rev-vdW-DF2 gives HfZrAu2 (P4mm) a volume of the conventional unit cell of 78.31 Å³ and a number of formula units Z of 1. r2SCAN gives LaScNi2As2 (P-3m1) a unit cell volume (Z = 1) of 107.8 Å³ and a volume per atom of 17.96 Å³. r2SCAN+rVV10 predicts that Al2NbVTe6 (P1) has a cell volume of 576.0 Å³ and a number of atoms in the cell of 20. PBE+D3(BJ) gives ZnSnBr6 (R3) a unit cell volume (hexagonal axes, 24 atoms) of 705.3 Å³ and a volume per atom of 29.39 Å³. r2SCAN predicts that K3CuO2 (I4/mmm) has a volume of the conventional unit cell (12 atoms) of 253.4 Å³. PBEsol gives MnFe4Ni3 (Pmm2) (remark: doubtful) a conventional cell volume of 84.90 Å³ and a number of atoms in the cell of 8. r2SCAN predicts that RhPdPb4 (I422) has a cell volume (12 atoms) of 274.7 Å³. BEEF-vdW gives RuPdZnGa (Pmmm) a unit cell volume of 57.42 Å³, a number of formula units Z of 1 and a volume per atom of 14.36 Å³. SevenNet-l3i5 (machine-learned potential) gives MnFeInGa (Pmmm) a cell volume V of 60.71 Å³ and a number of atoms in the cell of 4. PBE predicts that ZnPb (P4/mmm) (remark: doubtful: the k-mesh, or the interpolation on it, may be too coarse) has a cell volume V of 48.96 Å³ and a number of formula units Z of 1. r2SCAN+rVV10 gives C6H5O3N (P21) a unit-cell volume of 273.6 Å³ and a number of formula units Z of 2. r2SCAN gives In5AlP2As4 (P4mm) a cell volume V of 259.1 Å³ and a number of formula units Z of 1. rSCAN gives Al (Fm-3m) a cell volume V of 63.82 Å³, a number of atoms in the cell of 4 and a volume per atom of 15.96 Å³. PBE predicts that InGa3SbP3 (R3m) has a unit cell volume (hexagonal axes, 24 atoms) of 584.2 Å³. r2SCAN gives Nb4O5 (P42/nmc) a volume of the conventional unit cell (Z = 2) of 213.4 Å³. PBEsol predicts that CuTiN2 (Pnma) has a conventional cell volume of 169.8 Å³ and a number of atoms in the cell of 16.